| Formula | Symmetry | Theory | Remark | Result |
|---|---|---|---|---|
| monoclinic chromium(II) sulfide | - | r2SCAN0 | in its own antiferromagnetic order | net magnetic moment μ 0.00 Bohr magnetons per atom |
| ordered NaSe0.5S0.5 | P6_3mc, #186 | PBEsol | - | incompressibility 25 GPa |